Calculated properties

With DFT (PBEsol), we obtain for In4P3As [Amm2] a conventional cell volume of 417.2 Å³ and a number of formula units Z of 2. Calculations on Cd1 Nb2 Ti1 [#131] with PET-OMat-S (machine-learned potential) yield a unit cell volume (Z = 2) of 148.1 Å³. Calculations on S2 Sn1 Ta1 [#166] with vdW-DF-cx yield a conventional cell volume (hexagonal axes) of 490.8 Å³ and a number of formula units Z of 6. Calculations on La1 Pt1 Si1 Sn1 [#63] with HSE06 hybrid DFT yield a unit-cell volume (16 atoms) of 357.4 Å³. With PET-OMat-S (machine-learned potential), we obtain for Cr2 O4 V1 [#227] a volume of the conventional unit cell (56 atoms) of 639.6 Å³. With r2SCAN+rVV10, we obtain for C2 Cl5 La4 [#71] a unit cell volume of 538.8 Å³, a number of formula units Z of 2 and a volume per atom of 24.49 Å³. With r2SCAN+rVV10, we obtain for Ba2 Hf1 S1 Se3 [#71] a cell volume V (14 atoms) of 414.8 Å³. Calculations on P2 Pd3 S8 [#164] with PBE+D3(BJ) yield a unit cell volume (13 atoms) of 289.8 Å³ and a volume per atom of 22.29 Å³. With r2SCAN meta-GGA, we obtain for Ti3W2Si2C7 [R3m] a volume of the conventional unit cell (hexagonal axes) of 513.9 Å³ and a number of formula units Z of 3. With DFT (PBEsol), we obtain for Co1 Ni1 Si2 [#26] a cell volume of 92.72 Å³, a number of atoms in the cell of 8 and a volume per atom of 11.59 Å³. Calculations on Ba2Sn [Pnma] with r2SCAN+rVV10 yield a volume of the unit cell of 518.8 Å³ and a number of atoms in the cell of 12. Calculations on Dy1 Sb3 Se6 [#11] with r2SCAN+rVV10 yield a unit cell volume of 537.0 Å³ and a number of atoms in the cell of 20.